[PBEsol] HfCuMgO4 (space group #74): cell volume V (28 atoms) = 321.2 Å³, volume per atom = 11.47 Å³
[rVV10] Dy2S3 (space group Pnma): volume of the conventional unit cell (Z = 4) = 439.6 Å³
[r²SCAN] Hf4ScN5 (space group #87): unit-cell volume = 230.2 Å³, number of atoms in the cell = 20
[r2SCAN+rVV10] AlNa3As2 (space group #72): volume of the conventional unit cell (24 atoms) = 567.4 Å³
[HSE06] MoZr2Ge6 (space group #21): volume of the unit cell (Z = 2) = 302.2 Å³
[PBEsol] Cd3SnSTe3 (space group #156): unit cell volume (8 atoms) = 263.1 Å³, volume per atom = 32.89 Å³
[PET-OMAD-S (machine-learned potential)] KH2N (space group #18): volume of the conventional unit cell (8 atoms) = 100.4 Å³
[r²SCAN] IrCe4O9 (space group #69): cell volume (Z = 8) = 1495 Å³
[PET-MAD-S 1.6 (machine-learned potential)] MnP-type iridium monosilicide (space group #62): cell volume V (Z = 4) = 115.2 Å³, volume per atom = 14.40 Å³
[r²SCAN] CaZnSe4C4N4 (space group #1): volume of the conventional unit cell (Z = 1) = 340.9 Å³
[r²SCAN] ZnVTiB2 (space group #38): unit cell volume (Z = 2) = 105.3 Å³, volume per atom = 10.53 Å³
[LDA] CoCaLiH6 (space group #216): cell volume (Z = 4) = 288.8 Å³, volume per atom = 8.023 Å³
[HSE12] Ti2Zr3VN6 (space group #164): unit cell volume (Z = 1) = 125.0 Å³, volume per atom = 10.42 Å³
[r²SCAN] HfNi2O4 (space group #88): unit cell volume (28 atoms) = 268.5 Å³
[r2SCAN+rVV10] PtZrSnSe6 (space group P312): conventional cell volume (Z = 1) = 229.9 Å³, volume per atom = 25.54 Å³
[LDA] PbSiAs2 (space group #160): cell volume V (hexagonal axes, 12 atoms) = 336.4 Å³, volume per atom = 28.04 Å³